Computed values

Q: What does r2SCAN give for Li3MnCuP2 (space group P4/nmm)?
A: The ΔHf is -0.61 eV atom⁻¹.

Task: estimate the HSE06+D3 result for C₂KN₃ (space group Cmcm).
Answer: ΔHf -0.22 eV atom⁻¹

Task: estimate the PBE result for ClNaO₄ (space group Cmcm).
Answer: ΔHf -0.56 eV atom⁻¹
When it is measured, the formation enthalpy is -92.18 kcal/mol, or -0.6662 eV/atom (orthorhombic, 298 K).

Q: What does r2SCAN give for the Li-Sr-Hg compound Li₁₂SrHg (space group Fm3̄c)?
A: The ΔHf is -0.08 eV atom⁻¹.

Q: What does r2SCAN give for the lanthanum osmium nitride La₂OsN₄ (space group I4/mmm)?
A: The ΔHf is -0.92 eV atom⁻¹.

Q: What does r2SCAN give for hcp HMo?
A: The ΔHf is 0.01 eV atom⁻¹.

Task: estimate the r2SCAN+rVV10 result for KMn2AsS (space group I4mm).
Answer: ΔHf -0.93 eV atom⁻¹

Q: What does r2SCAN+rVV10 give for the niobium telluride NbTe (space group Pmmn)?
A: The ΔHf is -0.06 eV atom⁻¹.

Task: estimate the r2SCAN+rVV10 result for the lead nickel fluoride PbNiF₈ (space group R3̄).
Answer: ΔHf -1.81 eV atom⁻¹

Task: estimate the r2SCAN result for the Ni-Ag-Cu compound NiAgCu₂ (space group P4/mmm).
Answer: ΔHf 0.17 eV atom⁻¹

Q: What does r2SCAN give for B₃O₆Si (space group P6̄)?
A: The ΔHf is -2.50 eV atom⁻¹.

Task: estimate the r2SCAN result for LiYS2 (space group P-3m1).
Answer: ΔHf -2.06 eV atom⁻¹